| compound | space group | method | thermal expansion coefficient along the c axis at 300 K from a machine-learned potential [×10⁻⁶ K⁻¹] |
|---|---|---|---|
| MgWN2 | R3m | a learned potential, quasi-harmonic to first order, on a structure that the potential relaxed and DFT didn't | 5.3 |